[r2SCAN meta-GGA] cubic Zr11Os4 in #225: n(Zr 4d) per atom summed over filled states = 3.0, zirconium 4d band centre (filled states only, Fermi level at zero) = -1.94 eV, n(Os 5d) per atom summed over filled states = 7.0, osmium 5d band centre (filled states only, Fermi level at zero) = -2.68 eV